{"formula": "Li3SbSe4", "sg": "I4/mmm", "xc": "mBEEF", "volume [Å³ per atom]": 20.6}
{"formula": "tetragonal HfTi2P", "sg": "P42/n", "xc": "r2SCAN", "shear modulus [GPa]": 83, "Young's modulus [GPa]": 209}
{"formula": "tetragonal ScGeSe", "sg": "P4/nmm", "xc": "r2SCAN", "phonon-limited resistivity at 300 K [μΩ cm]": 24.0}
{"formula": "GaSb-I", "xc": "HISS", "theoretical smallest direct gap [eV]": 1.071, "lab value": "band gap 0.7 eV (ZnS type, 298 K)"}
{"formula": "monoclinic Rb3Cu8Se6", "sg": "C2/m", "xc": "r2SCAN", "nearest neighbours (Cu–Se) [Å]": 2.36, "nearest neighbours (Rb–Se) [Å]": 3.43}
{"formula": "Ba2Sn0.111Zr0.889O4", "sg": "I4/mmm", "case": "random alloy", "xc": "HSE06", "gaps to the conduction edge at other points (zone-boundary point k = (0, 0, 1)) [eV]": 4.85}
{"formula": "orthorhombic Cs2UO2(P2O7)", "sg": "Pmmn", "case": "Ba_Cs, crystallographic site 4e, x/a = 0.25, y/b = 0.07, z/c = 0.48", "xc": "HSE06", "remark": "further charges may be stable", "transition level above valence band (+1/0) [eV]": 3.32, "transition level below conduction band (+1/0) [eV]": 1.03}
{"formula": "monoclinic Ba2Bi2O5", "sg": "P21/c", "xc": "PBEsol", "median energy of the optical transitions [eV]": 5.892}
{"formula": "RaDyAgS3", "sg": "C2/m", "xc": "r2SCAN+rVV10", "remark": "4f levels left out", "energy above hull [meV/atom]": 18, "density [g/cm³]": 6.51, "formation energy with spin-orbit coupling [eV/atom]": -1.844}
{"formula": "orthorhombic SrSiN2", "sg": "Cmce", "xc": "PBEsol", "lowest optical phonon at the zone centre (negative if imaginary) [cm⁻¹]": 84.05, "mean electronic relative permittivity": 4.870, "long-wavelength refractive index (mean over directions)": 2.207}
{"formula": "rhombohedral Zr3Ni8In", "sg": "R3m", "xc": "r2SCAN", "mean Bader charge (Zr) [e]": 1.51, "mean Bader charge (Ni) [e]": -0.59, "mean Bader charge (In) [e]": 0.15}
{"formula": "orthorhombic RbLiHgTe2", "sg": "Pnma", "case": "temperature: 300", "xc": "Boltzmann equation in PET-MAD, on a structure that the potential relaxed and DFT didn't", "mean width of the phonons, as a share of their frequency, at 300 K by the Boltzmann equation in a learned potential [%]": 7.82}